DFT results

crystal & symmetry & theory & result \\
\hline
BaMg$_2$Ga & Cmcm, #63 & r2SCAN meta-GGA & ⟨V$_{Bader}$⟩(Ba) 32.9 Å3; ⟨V$_{Bader}$⟩(Mg) 17.2 Å3; ⟨V$_{Bader}$⟩(Ga) 50.1 Å3 \\
LaYPt2 & Amm2 & PET-OMAD-S (machine-learned potential) & enthalpy of formation -1.2 eV atom⁻¹ \\
Mg$_8$CuGa$_2$ & C2/m, #12 & r2SCAN meta-GGA & Im ε$_{inter}$ at ħω = 0.5 eV 84; Im ε$_{inter}$ at ħω = 0.75 eV 47; Im ε$_{inter}$ at ħω = 1 eV 44; Im ε$_{inter}$ at ħω = 1.25 eV 56; Im ε$_{inter}$ at ħω = 1.5 eV 49; Im ε$_{inter}$ at ħω = 2 eV 30 \\
V$_8$Cr$_2$Co & C2/m, #12 & r2SCAN meta-GGA & maximum ρλ over the transport axes 11.9 ×10⁻¹⁶ Ω m² \\